{"compound": "aurostibite (AuSb2)", "method": "r²SCAN", "vibrational entropy (50 K) [J/(mol K)]": 23.4, "vibrational entropy (100 K) [J/(mol K)]": 58.2, "vibrational entropy (200 K) [J/(mol K)]": 104.4, "vibrational entropy (298 K) [J/(mol K)]": 133.2, "vibrational entropy (600 K) [J/(mol K)]": 184.8, "vibrational entropy (1000 K) [J/(mol K)]": 222.9, "experiment": "standard entropy = 119.3 J/(mol K) (298 K)"}
{"compound": "SrCoRhP2", "space_group": "I-4m2", "method": "r²SCAN", "energy above hull [meV/atom]": 42, "cohesive energy [eV/atom]": 4.68, "states at Fermi level [per eV per atom]": 0.41, "unenhanced Sommerfeld coefficient [mJ/(mol K²)]": 4.85, "density [g/cm³]": 5.83}
{"compound": "Ba6Sr2RhAu", "space_group": "Fm-3m", "method": "r²SCAN", "energy above hull [meV/atom]": 35, "cohesive energy [eV/atom]": 2.72, "states at Fermi level [per eV per atom]": 0.76, "unenhanced Sommerfeld coefficient [mJ/(mol K²)]": 18.0, "density [g/cm³]": 4.12, "formation energy with spin-orbit coupling [eV/atom]": -0.252}
{"compound": "infinite-layer YNiO2", "space_group": "#123", "method": "PBEsol+DMFT", "electronic heat capacity coefficient γ [mJ/(mol K²)]": 24.876}
{"compound": "NbO2", "space_group": "#42", "method": "PBEsol+DMFT", "electronic heat capacity coefficient γ [mJ/(mol K²)]": 6.684}
{"compound": "Hf4CoCuAs2", "space_group": "Pm", "method": "r²SCAN", "energy above hull [meV/atom]": 36, "cohesive energy [eV/atom]": 5.70, "states at Fermi level [per eV per atom]": 0.52, "unenhanced Sommerfeld coefficient [mJ/(mol K²)]": 9.84, "density [g/cm³]": 11.87, "formation energy with spin-orbit coupling [eV/atom]": -0.729}
{"compound": "V3Se", "space_group": "#223", "method": "PBEsol+DMFT", "electronic heat capacity coefficient γ [mJ/(mol K²)]": 7.252}
{"compound": "TiNi6Zn3", "space_group": "#11", "method": "r²SCAN", "energy above hull [meV/atom]": 60, "cohesive energy [eV/atom]": 3.98, "states at Fermi level [per eV per atom]": 0.45, "unenhanced Sommerfeld coefficient [mJ/(mol K²)]": 10.7, "density [g/cm³]": 8.54}
{"compound": "Y2Rh2Al", "space_group": "#71", "method": "r²SCAN", "energy above hull [meV/atom]": 0.0, "cohesive energy [eV/atom]": 5.49, "states at Fermi level [per eV per atom]": 0.50, "unenhanced Sommerfeld coefficient [mJ/(mol K²)]": 5.90, "density [g/cm³]": 6.79}
{"compound": "TaNbGa", "space_group": "#42", "method": "PBEsol+DMFT", "electronic heat capacity coefficient γ [mJ/(mol K²)]": 6.765}
{"compound": "Cu5Sn4 with 2/15 substitution of Cu atoms by Pd", "method": "r²SCAN", "volume change on forming from the elements [%]": -6.37, "heat of formation [eV/atom]": -0.1137, "energy above competing phases [eV/atom]": 0.0103}
{"compound": "half-Heusler HfIrBi", "method": "PET-OMAD-S (machine-learned potential)", "lowest optical phonon at the zone centre (negative if imaginary) [cm⁻¹]": 136.0, "mean linear thermal expansion coefficient at 300 K [10⁻⁶/K]": 8.059, "mean Grüneisen parameter at 300 K": 1.785, "heat capacity at constant pressure at 300 K [J/(mol K)]": 73.53, "entropy at 298.15 K [J/(mol K)]": 121.26}
{"compound": "Ba3Sr7Ca2", "space_group": "Cmmm", "method": "r²SCAN", "energy above hull [meV/atom]": 60, "cohesive energy [eV/atom]": 1.86, "states at Fermi level [per eV per atom]": 0.83, "unenhanced Sommerfeld coefficient [mJ/(mol K²)]": 23.5, "density [g/cm³]": 2.65}
{"compound": "Nb4FeBi2", "space_group": "I4/mcm", "method": "r²SCAN", "energy above hull [meV/atom]": 29, "cohesive energy [eV/atom]": 5.02, "states at Fermi level [per eV per atom]": 0.42, "unenhanced Sommerfeld coefficient [mJ/(mol K²)]": 6.86, "density [g/cm³]": 9.93, "formation energy with spin-orbit coupling [eV/atom]": -0.002}
{"compound": "Zn6Ga", "space_group": "#148", "method": "r²SCAN", "energy above hull [meV/atom]": 99, "cohesive energy [eV/atom]": 1.57, "states at Fermi level [per eV per atom]": 0.23, "unenhanced Sommerfeld coefficient [mJ/(mol K²)]": 3.78, "density [g/cm³]": 6.94}
{"compound": "Ca3Pt2Sn4", "space_group": "#12", "method": "r²SCAN", "energy above hull [meV/atom]": 46, "cohesive energy [eV/atom]": 4.21, "states at Fermi level [per eV per atom]": 0.38, "unenhanced Sommerfeld coefficient [mJ/(mol K²)]": 8.10, "density [g/cm³]": 7.23, "formation energy with spin-orbit coupling [eV/atom]": -0.790}
{"compound": "CdAlAsTe", "space_group": "#160", "method": "PET-OMAD-S (machine-learned potential)", "lowest optical phonon at the zone centre (negative if imaginary) [cm⁻¹]": 42.33, "mean linear thermal expansion coefficient at 300 K [10⁻⁶/K]": 4.032, "thermal expansion coefficient across the c axis at 300 K [10⁻⁶/K]": 0.637, "thermal expansion coefficient along the c axis at 300 K [10⁻⁶/K]": 10.82, "mean Grüneisen parameter at 300 K": 0.444, "heat capacity at constant pressure at 300 K [J/(mol K)]": 93.92}
{"compound": "Y8GeBi3Te4", "space_group": "R-3m", "method": "r2SCAN+rVV10", "energy above hull [meV/atom]": 15, "cohesive energy [eV/atom]": 4.92, "states at Fermi level [per eV per atom]": 0.37, "unenhanced Sommerfeld coefficient [mJ/(mol K²)]": 14.1, "density [g/cm³]": 6.77, "formation energy with spin-orbit coupling [eV/atom]": -1.380}
{"compound": "ZnRhF6", "space_group": "#148", "method": "r²SCAN", "vibrational entropy (50 K) [J/(mol K)]": 15.2, "vibrational entropy (100 K) [J/(mol K)]": 52.8, "vibrational entropy (200 K) [J/(mol K)]": 130.4, "vibrational entropy (298 K) [J/(mol K)]": 192.0, "vibrational entropy (600 K) [J/(mol K)]": 318.4, "vibrational entropy (1000 K) [J/(mol K)]": 416.8}
{"compound": "AgTe2", "space_group": "#58", "method": "r2SCAN+rVV10", "energy above hull [meV/atom]": 12, "cohesive energy [eV/atom]": 2.75, "states at Fermi level [per eV per atom]": 0.47, "unenhanced Sommerfeld coefficient [mJ/(mol K²)]": 3.33, "density [g/cm³]": 6.99, "formation energy with spin-orbit coupling [eV/atom]": -0.028}
{"compound": "Y12Ga9Ge11", "space_group": "#38", "method": "r²SCAN", "energy above hull [meV/atom]": 2, "cohesive energy [eV/atom]": 4.48, "states at Fermi level [per eV per atom]": 0.28, "unenhanced Sommerfeld coefficient [mJ/(mol K²)]": 21.4, "density [g/cm³]": 6.21}
{"compound": "Mg2Pd3Zn4", "space_group": "#12", "method": "r²SCAN", "energy above hull [meV/atom]": 43, "cohesive energy [eV/atom]": 2.88, "states at Fermi level [per eV per atom]": 0.27, "unenhanced Sommerfeld coefficient [mJ/(mol K²)]": 5.76, "density [g/cm³]": 7.85}
{"compound": "Ba5Ag2Zn5", "space_group": "#12", "method": "r²SCAN", "energy above hull [meV/atom]": 68, "cohesive energy [eV/atom]": 2.11, "states at Fermi level [per eV per atom]": 0.68, "unenhanced Sommerfeld coefficient [mJ/(mol K²)]": 19.3, "density [g/cm³]": 5.19}
{"compound": "Be10Si3O16", "space_group": "#81", "method": "harmonic phonons in HSE06 (as a correction to r2SCAN's)", "ratio of the lowest phonon gap's upper edge to its lower (1 if there is no gap) by HSE06": 1, "zero-point energy by HSE06 [meV per atom]": 112.7, "vibrational entropy at 298 K by HSE06 [J/(mol K)]": 235, "harmonic heat capacity at 298 K by HSE06 [J/(mol K)]": 383}